Calculated properties

ScMnGe (space group P-62m, #189); DFT-r2SCAN; unit cell volume: 155.3 Å³; number of formula units Z: 3
TaNb4Se4 (space group I4/m); r²SCAN+rVV10; unit cell volume (Z = 2): 336.6 Å³
ordered InP0.75As0.25 (space group R-3m, #166); DFT-r2SCAN; cell volume V (hexagonal axes, 24 atoms): 511.4 Å³; volume per atom: 21.31 Å³
LaZr3N5 (space group R3m, #160); DFT-r2SCAN; unit-cell volume (hexagonal axes): 365.3 Å³; number of atoms in the cell: 27
cuprite-type disilver oxide; BLYP; unit-cell volume: 119.5 Å³; number of atoms in the cell: 6
Zr2HfTiGe4Si4 (space group C2, #5); DFT-r2SCAN; cell volume V: 398.3 Å³; number of formula units Z: 2
K2Pt3Se4 (space group Fmmm); DFT-PBEsol; conventional cell volume (36 atoms): 921.3 Å³; volume per atom: 25.59 Å³
NiWF6 (space group R-3); PET-OMat-S (machine-learned potential); conventional cell volume (hexagonal axes): 342.4 Å³; number of atoms in the cell: 24
Th2FeAl4Ge2 (space group I4/mmm, #139); DFT-r2SCAN; cell volume V (Z = 2): 358.6 Å³
K2GeBr6 (space group P4/mnc, #128); PET-MAD-S 1.6 (machine-learned potential); conventional cell volume: 556.5 Å³; number of atoms in the cell: 18
PbMoCSn (space group P3m1, #156); DFT-PBEsol; unit cell volume (Z = 1): 81.49 Å³; volume per atom: 20.37 Å³
Sr12(O2)13 (space group P-1, #2); DFT-r2SCAN; cell volume (38 atoms): 558.6 Å³